Calculated properties

According to r2SCAN+SOC, valence-band holes in ordered ZnSnSb0.5P1.5 in C2 (remark: The undoped crystal's own electrons and holes change the coefficient by 10 μV/K or more up to 10¹⁸ per cm³ at 900 K, and the second set's often at heavier doping and lower temperature too. Those values hang on the gap, and on giving electrons and holes the same relaxation time. r2SCAN usually makes a gap too narrow. HSE06 gives these bands a gap of 1.00 eV) has a S (900 K, doping 1e+18 cm⁻³) of 322 μV/K, a S (900 K, doping 1e+19 cm⁻³) of 417 μV/K, a S (900 K, doping 1e+20 cm⁻³) of 243 μV/K and a S (900 K, doping 1e+21 cm⁻³) of 110 μV/K.
At the r2SCAN+SOC level, valence-band holes in Ca2BiSbO6 in R3 shows a S (900 K, doping 1e+18 cm⁻³) of 792 μV/K, a S (900 K, doping 1e+19 cm⁻³) of 594 μV/K, a S (900 K, doping 1e+20 cm⁻³) of 395 μV/K and a S (900 K, doping 1e+21 cm⁻³) of 194 μV/K.
According to r2SCAN+SOC, electrons in Ge(SeO3)2 in P21/c has a S (900 K, doping 1e+18 cm⁻³) of -654 μV/K, a S (900 K, doping 1e+19 cm⁻³) of -456 μV/K, a S (900 K, doping 1e+20 cm⁻³) of -264 μV/K and a S (900 K, doping 1e+21 cm⁻³) of -112 μV/K.
According to HSE06+SOC, electron transport in C14H12CdN8S2 in P-1 (remark: The electrons are so heavy that they may hop rather than move in bands, which the calculation assumes) has a S (900 K, doping 1e+18 cm⁻³) of -745 μV/K, a S (900 K, doping 1e+19 cm⁻³) of -546 μV/K, a S (900 K, doping 1e+20 cm⁻³) of -346 μV/K and a S (900 K, doping 1e+21 cm⁻³) of -135 μV/K.
At the HSE06+SOC level, valence-band holes in AgAsO3 in R-3 shows a S (900 K, doping 1e+18 cm⁻³) of 830 μV/K, a S (900 K, doping 1e+19 cm⁻³) of 631 μV/K, a S (900 K, doping 1e+20 cm⁻³) of 433 μV/K and a S (900 K, doping 1e+21 cm⁻³) of 234 μV/K.
At the HSE06+SOC level, electron transport in Ba3Te2O9 in P63/mmc shows a S (900 K, doping 1e+18 cm⁻³) of -534 μV/K, a S (900 K, doping 1e+19 cm⁻³) of -338 μV/K and a S (900 K, doping 1e+20 cm⁻³) of -155 μV/K.
At the HSE06+SOC level, holes in skutterudite CoAs3 in Im-3 shows a S (900 K, doping 1e+18 cm⁻³) of 206 μV/K, a S (900 K, doping 1e+19 cm⁻³) of 191 μV/K and a S (900 K, doping 1e+20 cm⁻³) of 75 μV/K.
According to r2SCAN+SOC, electron transport in LaB2O4Cl in P-1 (remark: The electrons are so heavy that they may hop rather than move in bands, which the calculation assumes) has a S (900 K, doping 1e+18 cm⁻³) of -946 μV/K, a S (900 K, doping 1e+19 cm⁻³) of -748 μV/K, a S (900 K, doping 1e+20 cm⁻³) of -549 μV/K and a S (900 K, doping 1e+21 cm⁻³) of -351 μV/K.
According to r2SCAN+SOC, valence-band holes in Y2VO4(AsO4) in I-4m2 has a S (900 K, doping 1e+18 cm⁻³) of 874 μV/K, a S (900 K, doping 1e+19 cm⁻³) of 676 μV/K, a S (900 K, doping 1e+20 cm⁻³) of 478 μV/K and a S (900 K, doping 1e+21 cm⁻³) of 282 μV/K.
At the HSE06+SOC level, electron transport in half-Heusler TaRuSb shows a S (900 K, doping 1e+18 cm⁻³) of -608 μV/K, a S (900 K, doping 1e+19 cm⁻³) of -414 μV/K, a S (900 K, doping 1e+20 cm⁻³) of -228 μV/K and a S (900 K, doping 1e+21 cm⁻³) of -112 μV/K.
According to r2SCAN+SOC, electron transport in ZrPdGe in Pnma (remark: The undoped crystal's own electrons and holes change the coefficient by 10 μV/K or more up to 10²⁰ per cm³ at 300 K, up to 10²¹ at 600 K and up to 10²¹ at 900 K, and the second set's often at heavier doping and lower temperature too. Those values hang on the overlap, and on giving electrons and holes the same relaxation time. HSE06 gives these bands no gap) has a S (900 K, doping 1e+18 cm⁻³) of -23 μV/K, a S (900 K, doping 1e+19 cm⁻³) of -25 μV/K, a S (900 K, doping 1e+20 cm⁻³) of -35 μV/K and a S (900 K, doping 1e+21 cm⁻³) of -87 μV/K.
According to r2SCAN+SOC, electron transport in MgAl4O7 in C2/c has a S (900 K, doping 1e+18 cm⁻³) of -522 μV/K, a S (900 K, doping 1e+19 cm⁻³) of -326 μV/K and a S (900 K, doping 1e+20 cm⁻³) of -146 μV/K.
According to HSE06+SOC, electron transport in CaVF7 in P21/m (remark: The electrons are so heavy that they may hop rather than move in bands, which the calculation assumes) has a S (900 K, doping 1e+18 cm⁻³) of -878 μV/K, a S (900 K, doping 1e+19 cm⁻³) of -679 μV/K, a S (900 K, doping 1e+20 cm⁻³) of -481 μV/K and a S (900 K, doping 1e+21 cm⁻³) of -281 μV/K.
According to r2SCAN+SOC, electron transport in ordered Mg0.2Cd0.8Te in R3m has a S (900 K, doping 1e+18 cm⁻³) of -366 μV/K, a S (900 K, doping 1e+19 cm⁻³) of -182 μV/K and a S (900 K, doping 1e+20 cm⁻³) of -58 μV/K.
According to r2SCAN+SOC, electrons in La2Be2O5 in C2/c has a S (900 K, doping 1e+18 cm⁻³) of -776 μV/K, a S (900 K, doping 1e+19 cm⁻³) of -577 μV/K, a S (900 K, doping 1e+20 cm⁻³) of -379 μV/K and a S (900 K, doping 1e+21 cm⁻³) of -181 μV/K.
According to HSE06+SOC, electron transport in ZnAlPS in R3m has a S (900 K, doping 1e+18 cm⁻³) of -626 μV/K, a S (900 K, doping 1e+19 cm⁻³) of -428 μV/K, a S (900 K, doping 1e+20 cm⁻³) of -238 μV/K and a S (900 K, doping 1e+21 cm⁻³) of -93 μV/K.